DFT results

formula  space group  method  result
β-Zr  Im-3m  MS-B86bl  unit cell volume 45.45 Å³; number of atoms in the cell 2
L10 FePt  -  GGA-PBEsol  unit cell volume (2 atoms) 26.97 Å³
Ba3La2Bi3  P-4m2  PET-OMAD-S (machine-learned potential)  unit cell volume 307.3 Å³; number of formula units Z 1
LaCoPt2Al2  Cccm  r²SCAN  unit cell volume 413.2 Å³; number of formula units Z 4
NaZr2BiTe2  R-3m  rMS-RPBEl  unit cell volume (hexagonal axes) 512.1 Å³; number of formula units Z 3
LiBSe2  I-42d  r²SCAN  unit cell volume 284.3 Å³; number of atoms in the cell 16
Ca2LaInSe4  P2/m  MS1  unit cell volume (Z = 1) 232.0 Å³; volume per atom 29.00 Å³
Ra3Fe2O6  I4/mmm  r²SCAN+U  unit cell volume (Z = 2) 367.4 Å³